{"formula": "Sn3Si6C", "sg": "Imm2, #44", "xc": "TASK", "density of states within about 0.2 eV of the Fermi energy [states/eV per atom]": 0.119}
{"formula": "SrMoO4", "sg": "P21/c, #14", "case": "oxygen-site fluorine (FO), site 4e at 0.34 0.6 0.01", "xc": "r2SCAN with HSE06 band edges", "remark": "further charges may be stable", "no-phonon line energy for hole trapping by the defect in charge state 0 [eV]": 4.17, "Franck–Condon shift for hole capture at charge 0 [eV]": 1.15, "mean phonon energy E_ph for capture of a hole by the 0 charge state [meV]": 68, "classical barrier for nonradiative hole capture in charge state 0 [eV]": 1.98, "luminescence band maximum for radiative capture of a hole by the defect with charge 0 [eV]": 3.01, "luminescence band width at 300 K for capture of a hole by the defect with charge 0 [eV]": 0.71}
{"formula": "silver gallium sulfide (110) [I-42d] deposited on silver aluminum sulfide (110) [I-42d], lattice match 2", "xc": "r2SCAN+rVV10 with HSE06 band edges", "valence band offset E_v(AgGaS2) − E_v(AgAlS2) [eV]": 0.347, "conduction band offset E_c(AgGaS2) − E_c(AgAlS2) [eV]": -0.574}
{"formula": "Ba2MgAgAu", "sg": "P4/nmm, #129", "xc": "DFT-r2SCAN", "principal EFG component V_zz at the Mg site [×10²¹ V/m²]": -0.07, "Mg quadrupolar asymmetry parameter η_Q": 0.00, "modulus of the magnesium nuclear quadrupole coupling e²Qq/h [MHz]": 0.355, "highest Mg NQR frequency [MHz]": 0.106, "principal EFG component V_zz at the Ag site [×10²¹ V/m²]": -1.19, "Ag quadrupolar asymmetry parameter η_Q": 0.00}
{"formula": "P2Se3", "sg": "P-3m1", "xc": "HSE06+D3(BJ)", "formation energy [eV/atom]": 0.1}
{"formula": "Ca2Ir2Ge2C", "sg": "C2/m, #12", "xc": "DFT-r2SCAN", "bare conduction-electron plasma energy E_p [eV]": 3.46, "smallest principal value of unscreened ħω_p [eV]": 2.04, "first (lowest) plasmon energy [eV]": 13.92, "solar absorptance of an opaque sample [%]": 52, "T_lum (film thickness 10 nm) [%]": 36, "energy width ΔE of the hyperbolic window [eV]": 0.00}
{"formula": "CdPbPSb", "sg": "I212121, #24", "xc": "DFT-PBEsol", "density of states within about 0.2 eV of the Fermi energy [states/eV per atom]": 0.114}
{"formula": "film of nickel germanide (001) [Pnma] on barium selenide (100) [Fm-3m]", "xc": "r2SCAN+rVV10", "remark": "this method failed a lab check: work of separation", "work of separation (WoS) [J m⁻²]": 0.68}